Calculations on Ba2YCu5S6 (space group C2/m) with r2SCAN + SOC (remark: The undoped crystal's own electrons and holes change the coefficient by 10 μV/K or more up to 10¹⁸ per cm³ at 900 K, and the second set's often at heavier doping and lower temperature too. Those values hang on the gap, and on giving electrons and holes the same relaxation time. r2SCAN usually makes a gap too narrow. HSE06 gives these bands a gap of 1.83 eV) yield a S (undoped, τ ∝ 1/DOS, 600 K) of -533 μV K⁻¹ and a S (undoped, τ ∝ 1/DOS, 900 K) of -498 μV K⁻¹.